Simulation summary

At the HSE06 level, cubic Rb2LuCuCl6 [Fm-3m] shows a theoretical least direct gap of 4.78 eV and a theoretical band gap with spin-orbit coupling of 4.47 eV.
At the PBEsol level, tetragonal CsInSe2 [I-4m2] (using the CsInTe2 cell parameters) shows a lowest optical phonon at the zone centre (negative if imaginary) of 25.44 cm⁻¹.